According to r2SCAN, Al<sub>3</sub>PAs<sub>2</sub> (No. 25) (on the lattice of Ga3PAs2) has an average nearest-neighbor distance ⟨d<sub>NN</sub>⟩ of 2.405 Å and an average of the 4 shortest interatomic distances from the Al site of 2.422 Å.
According to r2SCAN, Ni3Al5 (C2/m) (+3% biaxial strain in the (001) plane, other dimensions held) has an average nearest-neighbor distance ⟨d<sub>NN</sub>⟩ of 2.494 Å, a shortest bond length from Ni to its first coordination sphere of 2.488 Å and a distance from Ni to its farthest first-shell neighbor of 2.892 Å.
At the HSE06 level, GaSc<sub>2</sub>N<sub>3</sub> (No. 15) (on the lattice of Sc2InN3) shows an average nearest-neighbor distance ⟨d<sub>NN</sub>⟩ of 2.218 Å and an average of the 6 shortest interatomic distances from the Ga site of 2.253 Å.
At the r2SCAN level, iridium monosilicide (No. 62) (on the lattice of NiSi) shows an average nearest-neighbor distance ⟨d<sub>NN</sub>⟩ of 2.290 Å and an average of the 10 shortest interatomic distances from the Ir site of 2.475 Å.
At the r2SCAN level, the (001) surface of Pd<sub>12</sub>Mo (No. 204) (3.7 Å film) shows an average nearest-neighbor distance ⟨d<sub>NN</sub>⟩ of 2.581 Å, a height difference between the highest and lowest nuclei in the film of 2.657 Å and a min. internuclear distance of 2.573 Å.
According to r2SCAN, SrSbAsO<sub>6</sub> (No. 149) (+1.5% shear strain between [1-100] and [0001]) has an average nearest-neighbor distance ⟨d<sub>NN</sub>⟩ of 1.939 Å, a shortest bond length from Sb to its first coordination sphere of 1.987 Å and a distance from Sb to its farthest first-shell neighbor of 1.989 Å.
At the r2SCAN level, W<sub>5</sub>Nb<sub>2</sub> (No. 166) (+1% biaxial strain in the (0001) plane, other dimensions held) shows an average nearest-neighbor distance ⟨d<sub>NN</sub>⟩ of 2.746 Å, a shortest bond length from Nb to its first coordination sphere of 2.794 Å and a distance from Nb to its farthest first-shell neighbor of 2.825 Å.
At the r2SCAN level, the (100) surface of Rh<sub>2</sub>MgCa<sub>2</sub> (No. 127) (10.4 Å film) shows an average nearest-neighbor distance ⟨d<sub>NN</sub>⟩ of 2.710 Å, a height difference between the highest and lowest nuclei in the film of 9.578 Å and a min. internuclear distance of 2.521 Å.